First-principles data

Within DFT-r2SCAN, AgSnTe2 (Pmmn) is found to have a unit cell volume of 223.0 Å³ and a number of atoms in the cell of 8.
Within r2SCANh, Ca16Sn15O46(CO2) (P-1) is found to have a unit cell volume of 988.0 Å³ and a number of atoms in the cell of 80.
Within r2SCAN+rVV10, Ca12Bi4N3S (Im-3m) is found to have a unit cell volume (Z = 2) of 983.2 Å³.
Pd6CuGa2 (P4_2/mnm) was studied in DFT-r2SCAN, where its unit cell volume (18 atoms) equals 256.5 Å³ and its volume per atom equals 14.25 Å³.
LiHfOsBi (F-43m) was studied in DFT-PBE, where its unit cell volume equals 285.3 Å³ and its number of formula units Z equals 4.
Within DFT-r2SCAN, Zr2AlSi2 (C2/c) is found to have a unit cell volume of 340.1 Å³, a number of formula units Z of 4 and a volume per atom of 17.00 Å³.
Mg2Sb2O7 (C2/m) was studied in DFT (LDA), where its unit cell volume (Z = 2) equals 296.6 Å³.
3R-CaGe2 (R-3m) was studied in optB86b-vdW, where its unit cell volume (hexagonal axes) equals 213.6 Å³ and its number of atoms in the cell equals 9.
AlInN2 (R-3m) was studied in RPBE, where its unit cell volume (hexagonal axes) equals 130.9 Å³ and its number of formula units Z equals 3.
CrHfPt6 (P4/mmm) was studied in DFT (LDA), where its unit cell volume equals 119.2 Å³, its number of formula units Z equals 1 and its volume per atom equals 14.90 Å³.
Cs4BiO3I (R3m) was studied in r2SCANh, where its unit cell volume (hexagonal axes, 27 atoms) equals 965.0 Å³ and its volume per atom equals 35.74 Å³.
GaAl2N3 (P3m1) was studied in DFT-PBEsol, where its unit cell volume equals 129.2 Å³ and its number of formula units Z equals 2.
Within MACE-MPA-0 (machine-learned potential), Mn3Fe3Zr2N2 (P-4m2) is found to have a unit cell volume of 117.0 Å³ and a number of atoms in the cell of 10.
Within MACE-MPA-0 (machine-learned potential), Sc5Ag4In (P4/mmm) is found to have a unit cell volume of 208.5 Å³ and a number of formula units Z of 1.
BaCaAs2 (P-6m2) was studied in DFT-r2SCAN, where its unit cell volume equals 126.2 Å³, its number of atoms in the cell equals 4 and its volume per atom equals 31.55 Å³.
Within EAM (force field), TiCo2Pd (P4mm) is found to have a unit cell volume of 54.84 Å³ and a number of formula units Z of 1.
Within r2SCAN+D3(BJ), HfS3 (P21/m) is found to have a unit cell volume of 163.1 Å³, a number of formula units Z of 2 and a volume per atom of 20.38 Å³.
Sr2SnO4 (Cmce) was studied in AM05, where its unit cell volume (28 atoms) equals 418.5 Å³.
Within DFT-PBEsol, Ca2CuAgCoO2S2 (I-4m2) is found to have a unit cell volume of 259.9 Å³ and a number of atoms in the cell of 18.
Within r2SCAN+rVV10, Na2Se2 (P6_3/mmc) is found to have a unit cell volume of 197.7 Å³ and a number of formula units Z of 2.
Within DFT-PBE, Cs2Te3 (Cmc2_1) is found to have a unit cell volume of 947.9 Å³ and a number of formula units Z of 4.
Rb2Hg3PbBi4 (P4mm) was studied in DFT-r2SCAN, where its unit cell volume (10 atoms) equals 356.8 Å³.
Within DFT-r2SCAN, Zr3Pt3ZnGa2 (Amm2) is found to have a unit cell volume of 315.6 Å³, a number of formula units Z of 2 and a volume per atom of 17.53 Å³.
calcite-type MgCO3 was studied in PBEsol+U, where its unit cell volume (hexagonal axes, Z = 6) equals 278.5 Å³ and its volume per atom equals 9.284 Å³.
Within r2SCAN+rVV10, Li4Pd2GeTe (P-4m2) is found to have a unit cell volume (8 atoms) of 120.3 Å³.
Li6Ag4Cd2In7AsS20 (I-4) was studied in r2SCAN+rVV10, where its unit cell volume equals 1836 Å³ and its number of formula units Z equals 2.
Li3Ca2Ni3N3 (P-62m) was studied in DFT-r2SCAN, where its unit cell volume (11 atoms) equals 160.2 Å³ and its volume per atom equals 14.56 Å³.
Within DFT-r2SCAN, Na3MgHP2O8 (P-1) is found to have a unit cell volume (Z = 1) of 161.8 Å³ and a volume per atom of 10.79 Å³.
GaAl2P2As (Imm2) was studied in DFT-PBEsol, where its unit cell volume (12 atoms) equals 253.6 Å³.
KGaPo2 (I4/mcm) was studied in DFT-HSE06, where its unit cell volume (Z = 4) equals 563.6 Å³ and its volume per atom equals 35.23 Å³.
Hf2ZrGa3Al6 (Fmmm) was studied in DFT-PBEsol, where its unit cell volume equals 814.2 Å³ and its number of formula units Z equals 4.
Within DFT-HSE06, LaAu4Ga3 (P4/mmm) is found to have a unit cell volume (8 atoms) of 161.7 Å³ and a volume per atom of 20.21 Å³.